Computed values

With a dielectric-dependent hybrid with spin–orbit coupling, we obtain for the SrSnO3/PbTiO3 heterojunction, (001) orientation, at the in-plane lattice constant of KTaO3 a barrier height for holes going from SrSnO3 to PbTiO3 of -1.80 eV, a theoretical Eg(SrSnO3) of 4.52 eV and a theoretical Eg(PbTiO3) of 2.37 eV.
Calculations on RhPd2O6 (P42/mnm) with r²SCAN yield a Pd 4d projected DOS at the Fermi level (states/eV per Pd atom) of 0.52, a Rh 4d projected DOS at the Fermi level (states/eV per Rh atom) of 0.69 and an O 2p projected DOS at the Fermi level (states/eV per O atom) of 0.23.
Calculations on Ti4Mn4Al (Pmma) with r²SCAN yield a cell volume per atom of 14.2 Å^3/atom.
With r2SCAN+D3(BJ), we obtain for the neutral I vacancy in YHBrI (R3m) (cell size N_atoms = 28) a net μ_spin per cell of 0.999 μ_B and a largest atomic spin magnetic moment of 0.142 μ_B.